DFT results

Mg14ZnIn (Amm2) by PET-OMat-S (machine-learned potential) => unit cell volume 712.0 Å³, number of formula units Z 2
TmAuIn (P-62m) by r2SCAN meta-GGA => unit-cell volume 197.7 Å³, number of formula units Z 3
Ca<sub>3</sub>Au<sub>3</sub>Al (C2/m) by r2SCAN meta-GGA => conventional cell volume 673.4 Å³, number of atoms in the cell 28
MoNi<sub>3</sub> (P6<sub>3</sub>/mmc) by DFT (PBEsol) => unit cell volume 91.77 Å³, number of formula units Z 2
Mo<sub>2</sub>Ni<sub>3</sub>P (P6<sub>3</sub>/mmc) by DFT (PBEsol) => unit-cell volume 140.0 Å³, number of atoms in the cell 12
Ba<sub>2</sub>Zr<sub>2</sub>N<sub>5</sub> (P4/mmm) by DFT (PBEsol) => unit cell volume (Z = 1) 154.4 Å³
Nb<sub>3</sub>Ru<sub>4</sub>Al (Cmmm) by SOGGA => cell volume V (16 atoms) 235.9 Å³, volume per atom 14.74 Å³
BaAs<sub>2</sub>Bi (C2/m) by r²SCAN+D3(BJ)-ATM => unit-cell volume 498.8 Å³, number of formula units Z 4
In<sub>4</sub>AsSb<sub>3</sub> (I-42m) by HSE06 hybrid DFT => unit-cell volume 531.3 Å³, number of formula units Z 2
spinel cadmium aluminate by r²SCAN+rVV10 => unit cell volume (Z = 8) 583.8 Å³
NaIO<sub>3</sub> (sodium iodate) (P6<sub>3</sub>) by vdW-DF3-opt2 => volume of the unit cell 159.5 Å³, number of atoms in the cell 10
CsKNaSb (F-43m) by r2SCAN meta-GGA => unit cell volume 581.8 Å³, number of formula units Z 4, volume per atom 36.36 Å³
ZrZn<sub>2</sub>Ga (P4/mmm) by r2SCAN meta-GGA => cell volume (Z = 1) 65.56 Å³
tetragonal tungsten bronze K<sub>2</sub>YNb<sub>5</sub>O<sub>15</sub> by r2SCAN meta-GGA => unit cell volume (46 atoms) 615.0 Å³
Ba<sub>3</sub>Sr<sub>3</sub>Sn<sub>2</sub>PbGe<sub>3</sub> (C2) by r2SCAN meta-GGA => unit-cell volume (24 atoms) 831.6 Å³
Th2CuAuAl6 (P4mm) by r2SCAN meta-GGA => cell volume (Z = 1) 195.0 Å³
HfSeH2 (Pmn21) by HSE06 hybrid DFT => conventional cell volume (Z = 2) 93.97 Å³, volume per atom 11.75 Å³
V<sub>4</sub>Ta (R-3m) by DFT (PBEsol) => unit cell volume (hexagonal axes) 209.0 Å³, number of atoms in the cell 15, volume per atom 13.93 Å³
Al<sub>6</sub>C<sub>3</sub>TeS<sub>2</sub> (C2) by PBE0 => unit cell volume 389.8 Å³, number of formula units Z 2
FeCoPtNi (Pmmm) by BLYP => volume of the unit cell (Z = 1) 52.22 Å³
GeSiO<sub>4</sub> (P2<sub>1</sub>) by DFT-LDA => unit cell volume (12 atoms) 165.8 Å³
NiPtO<sub>4</sub> (P-3m1) by rVV10 => unit cell volume (18 atoms) 199.5 Å³
BaMn2Sn2 (I4/mmm) by DFT (PBEsol) => conventional cell volume 243.6 Å³, number of formula units Z 2, volume per atom 24.36 Å³
K4Ge4As2SbP (Cm) by PET-OMat-S (machine-learned potential) => unit cell volume 696.6 Å³, number of formula units Z 2
Cu2ZnSnTe2Se2 (C2) by HSE06 hybrid DFT => conventional cell volume (Z = 2) 419.2 Å³
Ba6SiGeO2 (I-42m) by r2SCAN meta-GGA => unit cell volume 616.8 Å³, number of formula units Z 2
MgGa2SnN4 (I-42m) by r2SCAN meta-GGA => unit cell volume (16 atoms) 201.7 Å³, volume per atom 12.61 Å³
HfWO<sub>4</sub> (I-4m2) by r2SCAN meta-GGA => unit cell volume (12 atoms) 149.7 Å³
AlNbO<sub>4</sub> (aluminium niobate) (Cmmm) by r²SCAN+D3(BJ) => volume of the conventional unit cell 122.9 Å³, number of atoms in the cell 12
KRbCd<sub>2</sub>Sb<sub>2</sub>Cl<sub>12</sub> (C2) by r2SCAN meta-GGA => cell volume V 1143 Å³, number of formula units Z 2
Fr<sub>3</sub>BP<sub>2</sub> (P2<sub>1</sub>/c) by r²SCAN+rVV10 => cell volume V 952.8 Å³, number of formula units Z 4, volume per atom 39.70 Å³
Mg3S2Se (P-3m1) by MACE-MPA-0+D3(BJ) (machine-learned potential) => volume of the unit cell (6 atoms) 107.6 Å³, volume per atom 17.94 Å³